| Compound | Symmetry | Method | Result |
|---|---|---|---|
| beta-MnS | - | vdW-DF-cx | conventional cell volume 158.2 Å³; number of formula units Z 4; volume per atom 19.77 Å³ |
| Ti2LaKO6 | C2/m | DFT-r2SCAN | conventional cell volume 338.1 Å³; number of formula units Z 2 |
| TiVC2 | P-6m2 | MS2 | conventional cell volume (Z = 1) 38.07 Å³ |
| NiPdF6 | R-3 | DFT-PBEsol | conventional cell volume (hexagonal axes) 280.5 Å³; number of atoms in the cell 24 |